Computed values

compound	functional	result
rhombohedral RbErS<sub>2</sub>(10-14) deposited on rhombohedral Ba<sub>3</sub>As<sub>2</sub>O<sub>8</sub>(01-12)	r²SCAN+rVV10	interface separation energy 0.640 J/m2; minimum interfacial distance 2.26 Å; interface dipole potential step ΔV 0.302 eV
I41/amd Sn(100) on P6/mmm MgB2(10-11), fit 2	r²SCAN+rVV10	interface separation energy 1.51 J/m2; minimum interfacial distance 2.36 Å; contact potential difference 0.420 eV